Calculated properties

crystal, symmetry, case, functional, remark, result
triclinic Se₅Te, P1, "Bi substitutional on Se (site 3 of 5), 1-in-25 replacement", PBE+D3(BJ), -, theoretical gap between filled and empty levels 0.000 eV
monoclinic AuSbTe, C2/m, -, r²SCAN+D4, -, volume 26.0 Å³ per atom
BeGa2SnAs4, I-4, -, HSE06, -, theoretical least direct gap 1.43 eV
TbNbO4, Cmcm, -, r2SCAN, 4f levels left out, theoretical band gap 4.79 eV